[r2SCAN] Sn3In3Li2 in I-4m2, no. 119: volume of the conventional unit cell = 445.1 Å³, number of atoms in the cell = 16, volume per atom = 27.82 Å³
[MACE-MPA-0 (machine-learned potential)] YAlSi2O7 in C2: volume of the conventional unit cell = 248.3 Å³, number of atoms in the cell = 22, volume per atom = 11.29 Å³
[PBEsol] ScPb2TaO6 in Amm2: conventional cell volume = 272.6 Å³, number of formula units Z = 2, volume per atom = 13.63 Å³
[HISS] DyAuPd4 in F-43m (remark: doubtful: the cell isn't fully relaxed): unit cell volume = 428.3 Å³, number of atoms in the cell = 24